Simulation summary

Na2BiTaO6 (R3, rhombohedral)
functional: r2SCAN+rVV10
conventional cell volume (hexagonal axes, 30 atoms): 368.1 Å³

CdPbSn2Te4 (P2/m)
functional: HSE
cell volume V: 253.7 Å³
number of atoms in the cell: 8

Mg3WO6 (Pc, monoclinic)
functional: r2SCANh
volume of the unit cell (20 atoms): 202.4 Å³

Y2Pd2Pt4Si (C2/m)
functional: r²SCAN
conventional cell volume (Z = 2): 316.5 Å³